Computed values

BaZnSiO4 (space group P63), electrons by HSE06 + spin-orbit coupling → thermoelectric power at 300 K and a carrier density of 1e+18 cm⁻³ -384 μV/K, thermoelectric power at 300 K and a carrier density of 1e+19 cm⁻³ -198 μV/K, thermoelectric power at 300 K and a carrier density of 1e+20 cm⁻³ -69 μV/K